Computed values

We ran PBEsol on Zn2GeSiP4 (#82) and found that its mean atomic volume is 19 A^3/atom.